DFT results

zinc molybdenum oxide ZnMoO2 (P42/mmc), temperature: 300
functional: Boltzmann equation in r²SCAN+U
proportion of κ_lat due to intermode phonon tunnelling at 300 K (Boltzmann transport, r²SCAN+U): 1.08 %